DFT results

CuScTe2 [P3m1], temperature: 600, bands: hse06 by Boltzmann transport with scattering in proportion to the density of states (r2SCAN's bands fitted to HSE06's, with spin-orbit coupling) -> Seebeck coefficient S at 600 K and zero doping for a scattering rate proportional to the density of states 457 μV/K
stannite Cu2ZnSnS4, temperature: 600 by scattering in proportion to the density of states in r2SCAN with spin-orbit coupling -> Seebeck coefficient S at 600 K and zero doping for a scattering rate proportional to the density of states -248 μV/K